DFT results

SnOs2Sc4Ba2Ge [Pmma, No. 51] | r2SCAN | surface energy of the lowest termination of the easiest face 0.24 J/m² | work function of the lowest termination of the easiest face 1.69 eV